First-principles data

We ran r²SCAN+rVV10 on Rb3Y2ThS6 in C2/m and found that its λ at the reflectance dip is 710 nm and its reflectivity at the dip is 7 %.
We ran r²SCAN+rVV10 on Ba2ScInS5 in Cmc21 and found that its formation enthalpy is -1.98 eV per atom.